Simulation summary

crystal & symmetry & functional & result \\
\hline
YMg2AgAu4 & R-3m & DFT (r2SCAN) & plasma frequency ω_p 5.39 eV; root-mean-square Fermi velocity 7.47 ×10⁵ m/s; electrical resistivity times electron MFP 13.6 ×10⁻¹⁶ Ω m²; minimum plasma frequency 4.41 eV; maximum Drude plasma frequency 5.82 eV; resistivity scaling figure of merit ρλ for the best axis 12.0 ×10⁻¹⁶ Ω m² \\
Al1 Au6 Ba2 Ga1 & C2/m, monoclinic & DFT (r2SCAN) & N(E_F) 0.34 per eV per atom \\
CaLa3Au2 & Pmc21 & DFT (r2SCAN) & electron occupation of the 5d subshell per lanthanum atom 2.4; lanthanum 5d band centre (filled states only, Fermi level at zero) -1.53 eV; electron occupation of the 4f subshell per lanthanum atom 0.1; lanthanum 4f band centre (filled states only, Fermi level at zero) -1.66 eV; electron occupation of the 5d subshell per gold atom 9.5; gold 5d band centre (filled states only, Fermi level at zero) -4.91 eV \\
Al2 Ga2 Mg1 Sr1 & P3̄m1, trigonal & DFT (r2SCAN) & L* value 82; CIELAB a* 0.00; color parameter b* -3; chroma C* 3 \\